Simulation summary

monoclinic Si2TeSe3 [Cm, No. 8]
functional: HSE06
electronic permittivity: 5.11
refractive index: 2.26
birefringence: 0.507
reflectance below the gap: 0.150
electronic polarisability: 24.9 Å³ per formula unit

Ruddlesden–Popper BaLa2In2O7, Vac_In defect, in the growth regime where the defect forms most readily
functional: r2SCAN with HSE06 band edges
formation energy with Fermi level at valence band top (charge -3): 8.16 eV

orthorhombic Sc2GaGe [Amm2, No. 38]
functional: r2SCAN
plasma frequency: 3.62 eV
rms Fermi velocity: 3.95 ×10⁵ m/s
resistivity times mean free path: 15.5 ×10⁻¹⁶ Ω m²
lowest plasma frequency: 2.17 eV
highest plasma frequency: 4.95 eV
resistivity times mean free path along best axis: 8.34 ×10⁻¹⁶ Ω m²

zircon (ZrSiO4), H_i-Vac_O associate
functional: PBE0
binding energy (positive if they attract) (v_O(+2) + H_i(+1) → v_O–H_i(+3)): -0.13 eV
binding energy (positive if they attract) (v_O(0) + H_i(-1) → v_O–H_i(-1)): 0.64 eV
binding energy (positive if they attract) (v_O(-1) + H_i(-1) → v_O–H_i(-2)): 0.96 eV
binding energy (positive if they attract) (v_O(-2) + H_i(-1) → v_O–H_i(-3)): 0.76 eV

rhombohedral Nb3N2 [R-3c, No. 167]
functional: r2SCAN+rVV10
net magnetic moment: 0.00 μB/atom

monoclinic AgCuIn2Te2Se2 [C2, No. 5], (11-1) surface plane, Se termination above In, from the bulk band edges
functional: HSE06
surface ionization energy: 5.59 eV

Sr2Pd2Ag [P4/mbm], (100) surface, 7.4 Å film
functional: WC
work function: 1.72 eV

monoclinic C12H12Br4O2 [C2/c, No. 15]
functional: r2SCAN+rVV10
nearest neighbours (C–H): 1.08 Å
nearest neighbours (C–C): 1.38 Å
nearest neighbours (C–O): 1.42 Å
nearest neighbours (C–Br): 1.90 Å

tetragonal TiWV2Ge2 [P4mm, No. 99]
functional: PET-MAD-S 1.6 (machine-learned potential)
remark: doubtful: the cell is unstable against strain in DFT
elastic constant C44: 75.79 GPa
Poisson's ratio (Hill average): 0.372

cubic Ag4(SO4)Te [P213, No. 198]
functional: r2SCAN
energy above hull: 0.0 meV/atom
cohesive energy: 3.56 eV/atom
density: 6.51 g/cm³
formation energy with spin-orbit coupling: -0.750 eV/atom

monoclinic SrCa3Hf4O12 [Pm, No. 6]
functional: r2SCAN
volume: 12.9 Å³/atom

Ag2Ga5Al4 [C2/m]
functional: r2SCAN
resistivity times mean free path along worst axis: 13.8 ×10⁻¹⁶ Ω m²

CaPdSb2 [Cmcm]
functional: r2SCAN+rVV10
states at the Fermi level: 0.35 per eV per atom

cubic Sr2AgGe [Fm-3m, No. 225]
functional: r2SCAN
plasma frequency: 3.76 eV
rms Fermi velocity: 4.60 ×10⁵ m/s
resistivity times mean free path: 20.5 ×10⁻¹⁶ Ω m²

Pd6AlBi [P4/mmm]
functional: r2SCAN
electrons per atom (filled shells, Pd 4d): 9.3
band centre from the Fermi level (filled shells, Pd 4d): -2.76 eV
electrons per atom (filled shells, Al 3p): 1.9
band centre from the Fermi level (filled shells, Al 3p): -3.96 eV
electrons per atom (filled shells, Bi 6s): 1.7
band centre from the Fermi level (filled shells, Bi 6s): -11.22 eV

CsNbS2 [P-6m2]
functional: PET-MAD-S 1.6 (machine-learned potential)
bulk modulus: 76 GPa

wurtzite ZnSe [P63mc, No. 186]
functional: r2SCAN+rVV10
bulk modulus: 68 GPa
lab value: ZnSe (F-43m): bulk modulus = 61.8 GPa

tetragonal LiCuNp2O2Se2 [P-4m2, No. 115]
functional: r2SCAN
hole mass (in the ab plane): 8.7 m_e

tetragonal PdCo8 [I4/mmm, No. 139], (001) in-plane biaxial strain of +2%
functional: r2SCAN
lowest optical phonon at the zone centre (negative if imaginary): 139.9 cm⁻¹

trigonal BaRuVO6 [P312, No. 149]
functional: r2SCAN shifted to the HSE06 gap
theoretical onset above band gap: 0.05 eV
onset of direct absorption at 10 per μm: 2.64 eV
direct absorption at 589 nm: 0.00 per μm
efficiency of an ideal solar cell 0.5 μm thick by direct absorption: 15.6 %

NbW2Mo3 [Cmmm]
functional: r2SCAN
shear modulus: 125 GPa
Young's modulus: 324 GPa
Poisson ratio: 0.30
density: 12.9 g/cm³
hydrostatic bulk modulus: 271 GPa
universal anisotropy index: 0.20

tetragonal TiSnO4 [I-4m2, No. 119]
functional: r2SCAN
highest mode slope: 6.9 cm-1/GPa
highest mode Gruneisen parameter: 1.63
least Gruneisen parameter of modes from 50 cm-1: -0.92
bulk modulus: 185 GPa

orthorhombic Y2Mg3Au9 [C222, No. 21]
functional: r2SCAN
colour CIELAB (L*): 83
colour CIELAB (a*): -2
colour CIELAB (b*): 6
colour CIELAB (C*): 7

tetragonal Hf4ZrRh [P4/mmm, No. 123], (110) surface plane, slab thickness = 6.8 Å
functional: PET-OMat-S (machine-learned potential)
surface energy: 1.50 J/m2